First-principles data

Compound & Space group & Functional & Result \\
\hline
Ni$_{3}$Sc$_{12}$N$_{12}$H$_{2}$ & P2$_{1}$/m & r2SCAN & unit cell volume 622.3 Å³; number of formula units Z 2 \\
HAsO$_{3}$ & P1 & r2SCAN+rVV10 & volume of the conventional unit cell (10 atoms) 92.50 Å³ \\
HgPbTe$_{2}$ & P6$_{3}$mc & PET-OMAD-S (machine-learned potential) & unit cell volume 319.6 Å³; number of formula units Z 2 \\
Nb6VRh & I4/mmm & r2SCAN & conventional cell volume (Z = 2) 270.1 Å³ \\
K2CoF5 & P4/mmm & r2SCAN & unit-cell volume (8 atoms) 127.2 Å³; volume per atom 15.90 Å³ \\
CsMgTlF$_{4}$ & I4mm & SevenNet-l3i5+D3(BJ) (machine-learned potential) & conventional cell volume 251.4 Å³; number of atoms in the cell 14 \\
LaRhSi3 & I4mm & PET-OMAD-S (machine-learned potential) & cell volume 174.6 Å³; number of formula units Z 2 \\
NaYS$_{2}$ & R$\bar{3}$m & SevenNet-l3i5 (machine-learned potential) & unit cell volume (hexagonal axes) 276.4 Å³; number of formula units Z 3 \\
CaTi$_{2}$SnO$_{6}$ & Amm2 & r2SCAN+rVV10 & volume of the unit cell (20 atoms) 252.0 Å³; volume per atom 12.60 Å³ \\
Sr$_{6}$Y$_{2}$Al$_{4}$O$_{15}$ & C2 & r2SCAN & unit cell volume (Z = 2) 775.4 Å³; volume per atom 14.36 Å³ \\
ZnTe & P6422 & PET-OMat-S (machine-learned potential) & unit cell volume (6 atoms) 159.4 Å³ \\
CsCdAs & P6$_{3}$/mmc & r2SCAN & unit-cell volume 211.4 Å³; number of formula units Z 2; volume per atom 35.23 Å³ \\
Pb$_{8}$HfTi$_{15}$O$_{48}$ & Cm & B3LYP & unit cell volume 1786 Å³; number of atoms in the cell 144 \\
Pb$_{3}$CdSSe$_{3}$ & Cm & PET-MAD-S 1.6 (machine-learned potential) & conventional cell volume 434.0 Å³; number of formula units Z 2 \\
La$_{2}$Rh$_{2}$PdSi$_{3}$ & Amm2 & r2SCAN & cell volume V (16 atoms) 305.9 Å³ \\
PSI & P21/c & HSE06+D3 & unit cell volume 321.8 Å³; number of formula units Z 4; volume per atom 26.82 Å³ \\